Calculations on the (111) surface of Al2Te3 (Cc) with r²SCAN (remark: may be polar) yield a γ_surf of 0.4 J m-2.

Calculations on the (110) surface of Ti5Se4 (I4/m) (20.3 Å film) with HSE06 (remark: doubtful: it includes the strain energy of another functional's geometry) yield a γ_surf of 0.5 J m-2.

Calculations on CrSi₂(110) surface (I4/mmm, no. 139) (non-spin-polarized) with r²SCAN yield a γ_surf of 2.2 J m-2.

With PBEsol, we obtain for CrTc₂C₂(10-12) surface (P6₃/mmc, no. 194) (non-spin-polarized) a γ_surf of 3.6 J m-2.

With r2SCAN+rVV10, we obtain for La₂Te(100) surface (Pnma, no. 62) a γ_surf of 0.8 J m-2.

With r²SCAN, we obtain for HfW₂O₆(001) surface (Pbcn, no. 60) (remark: perhaps lowered by a distortion) a γ_surf of 0.8 J m-2.

With r2SCAN+rVV10, we obtain for BiInTe₂(10-17) surface (R-3m, no. 166) a γ_surf of 0.4 J m-2.

With r²SCAN, we obtain for Y₃CuSiS₇(10-10) surface (P6₃, no. 173) (top layer S, then S and Y) a γ_surf of 0.7 J m-2.